DFT results

According to r2SCAN, Pm2RuGa3 [P63/mmc] has a unit cell volume of 233.8 Å³, a number of atoms in the cell of 12 and a volume per atom of 19.48 Å³.
At the HSE06 level, Cu3Ba2 [R-3m] shows a cell volume V (hexagonal axes, 15 atoms) of 454.8 Å³.
At the r2SCAN level, Ba2AlGe [Amm2] shows a cell volume of 282.0 Å³, a number of atoms in the cell of 8 and a volume per atom of 35.25 Å³.
According to PBE+U, Cd3Fe7Ba2O14 [C2/m] has a volume of the conventional unit cell of 738.9 Å³ and a number of formula units Z of 2.
According to r2SCAN, Pt2SrBaTe2 [Imm2] has a cell volume V (24 atoms) of 670.5 Å³.
According to r2SCAN, CuCdAsO5H [Pnma] has a unit cell volume (36 atoms) of 396.0 Å³.
At the r2SCAN level, AlNaC [P6_3/mmc] shows a unit cell volume of 90.60 Å³, a number of atoms in the cell of 6 and a volume per atom of 15.10 Å³.
According to AM05, zinc-blende ZnSe [F-43m] has a volume of the conventional unit cell (Z = 4) of 180.8 Å³.
At the r²SCAN+D3(BJ) level, In2CF2 [R-3m] shows a conventional cell volume (hexagonal axes, 15 atoms) of 212.1 Å³.
At the r2SCAN level, RhFeMn6 [P4/mmm] shows a conventional cell volume (8 atoms) of 109.1 Å³.
According to PET-OMAD-S (machine-learned potential), Bi2Te3-type In2Te3 has a unit cell volume (hexagonal axes) of 444.3 Å³ and a number of formula units Z of 3.
At the MACE-MPA-0 (machine-learned potential) level, ScPdSi [P-62m] shows a cell volume of 149.1 Å³ and a number of formula units Z of 3.
At the PET-MAD-S 1.6 (machine-learned potential) level, Sn2Si3CGe4 [R3m] shows a cell volume (hexagonal axes, Z = 3) of 654.7 Å³.
At the r²SCANh level, GaLaTe2 [P2_1/m] shows a unit cell volume (8 atoms) of 238.8 Å³ and a volume per atom of 29.85 Å³.
According to r2SCAN, GaTaHfC [P-3m1] has a volume of the conventional unit cell of 121.1 Å³ and a number of atoms in the cell of 8.
At the r2SCAN level, InZnZrSc [Pmmm] shows a unit cell volume of 81.40 Å³ and a number of formula units Z of 1.
According to PBEsol, SrBaTe2 [R3m] has a unit cell volume (hexagonal axes) of 468.0 Å³ and a number of atoms in the cell of 12.
At the PBEsol level, Ga2Pd7Sc [I4/mmm] shows a unit cell volume of 314.9 Å³, a number of atoms in the cell of 20 and a volume per atom of 15.75 Å³.
According to SevenNet-0 (machine-learned potential), vacancy-ordered double perovskite Rb2SnCl6 [Fm-3m] has a cell volume V of 1147 Å³ and a number of formula units Z of 4.
According to r2SCAN, Ag3OsHo4 [Im-3m] has a conventional cell volume (Z = 2) of 349.1 Å³ and a volume per atom of 21.82 Å³.
At the HSE06 level, PbScAgO4 [I-4] shows a cell volume of 266.3 Å³, a number of atoms in the cell of 14 and a volume per atom of 19.02 Å³.
According to r²SCAN+D3, aragonite CaCO3 [Pnma] has a conventional cell volume of 221.2 Å³ and a number of atoms in the cell of 20.
At the PBE+U level, Gd4PtPb [F-43m] shows a unit cell volume (96 atoms) of 2780 Å³ and a volume per atom of 28.96 Å³.
According to MACE-MPA-0 (machine-learned potential), Ti3Mn2Fe [P4/mmm] has a volume of the unit cell (Z = 1) of 78.72 Å³ and a volume per atom of 13.12 Å³.